DFT (r2SCAN) predicts that niobium monosulfide (space group P-6m2, #187) has a density of 6.64 g/cm³, an energy above competing phases of 83 meV/atom and a states at Fermi level of 0.63 per eV per atom.

DFT (r2SCAN) predicts that In2Au5Ag (space group C2, #5) has a density of 14.90 g/cm³, a mean distance to the nearest neighbour of 2.888 Å, a lattice constant a of 6.031 Å, a lattice constant b of 16.91 Å, a lattice constant c of 5.778 Å and a β of the conventional cell of 91.10 °.